First-principles data

| formula | space group | functional | polycrystalline P-wave velocity [km s⁻¹] | shear sound speed (polycrystalline) [km s⁻¹] | Θ<sub>D</sub> (elastic) [K] |
|---|---|---|---|---|---|
| cubic intermetallic Mo<sub>3</sub>Cu | No. 223 | MACE-MPA-0 (machine-learned potential) | 6.598 | 3.178 | 429.9 |